Computed values

| formula | space group | functional | highest polar longitudinal frequency [cm-1] |
|---|---|---|---|
| Sr2Mg2As3 | C2/m | r2SCAN and r2SCAN+rVV10 | 316 |
| orthorhombic SiSr$_2$ | Pnma | r²SCAN | 252 |